Computed values

formula  symmetry  case  method  remark  result
SrMgS2O8  #164  -  HSE06+BSE  -  lowest direct exciton binding energy 1.158 eV; real part of the complex refractive index at 589 nm with excitonic effects 1.646
ScMgGe2  #123  -  DFT-r2SCAN  -  Mg quadrupolar coupling magnitude 2.65 MHz; highest NQR transition frequency for Mg 0.795 MHz; electric field gradient (EFG) V_zz at germanium nuclei -11.8 ×10²¹ V/m²; η of the EFG at Ge 0.68; Ge quadrupolar coupling magnitude 56.0 MHz; highest NQR transition frequency for Ge 8.97 MHz
LaPt2O4  #88  -  r²SCAN, for the best-conducting or the mean polarisation  -  energy of the first plasmon for the polarisation of highest conductivity or averaged over polarisations 1.83 eV
Ir6Zn3ZrAl2  #71  (100) plane strained biaxially by -1.5%  DFT-HSE06  -  calculated E_g 0.00 eV
Cs2Mn(SeO4)2·6H2O  P21/c  -  r²SCAN+U  -  magnetic polarization J 0.15 T
CuIn3  #62  -  DFT-r2SCAN  -  ρλ along the worst axis 17.3 ×10⁻¹⁶ Ω m²
ScCuZn11  C2/m  -  DFT-r2SCAN  -  optical absorption per unit volume of a small spherical particle in water between 400 and 700 nm 10 μm²/μm³; optical absorption per unit volume of a small spherical particle in water between 700 and 1350 nm 4.2 μm²/μm³
K5AgI4  #139  -  r²SCAN+rVV10  -  ΔE(VB1–VB2) 2.13 eV
Mg4Pt2Cu  R-3m  -  DFT-r2SCAN  metallic, and in good metals electrons carry most of the heat  B/G 3.05; longitudinal wave velocity 4.13 km s⁻¹; shear sound velocity 1.97 km s⁻¹; Debye sound velocity v_D 2.22 km s⁻¹; Debye temperature (Θ_D) 255 K; minimum lattice thermal conductivity 0.67 W/mK
ordered AgInTe1.5Se0.5  #5  T = 300 K  r²SCAN+rVV10  -  intragrain lattice thermal conductivity along a for a grain size of 100 nm 0.75 W/mK; κ_L along b in a single 100 nm grain 0.72 W/mK; lattice thermal conductivity along the c axis within a single 100 nm grain 0.72 W/mK
SrN2O6(100) (Pa-3)/SnO(001) (P4/nmm) interface  -  -  r²SCAN+rVV10 with HSE06 band edges  -  valence band lineup (SrN2O6 measured from SnO) -4.88 eV; conduction band lineup (SrN2O6 measured from SnO) 0.65 eV
ordered Ga0.5Al0.5N  #123  (100) plane strained biaxially by -1%  DFT-PBEsol  -  calculated lowest direct band-gap energy E_dir 2.192 eV
C11b Cr2Al  -  under uniaxial strain of +1.5% in the [001] direction  DFT-r2SCAN  -  DOS within ~0.2 eV of E_F 0.777 states/eV per atom; Fermi velocity averaged over the Fermi surface 3.064 10⁵ m/s; strain energy per atom 2.055 meV per atom; uniaxial normal stress (compression negative) 3.545 GPa
AgAu3Al2  #12  -  DFT-r2SCAN  -  Fermi-level density of states g(E_F) in the presence of SOC 0.28 per eV per atom
SrMnFeC2  I-4m2  -  r²SCAN with spin–orbit coupling  -  orbital moment of Mn for c-axis magnetisation 0.001 Bohr magnetons
In2TiBr2I4  C2/m  -  DFT-HSE06  -  calculated lowest direct band-gap energy E_dir 1.783 eV; hole effective mass (harmonic mean over directions) 0.655 mₑ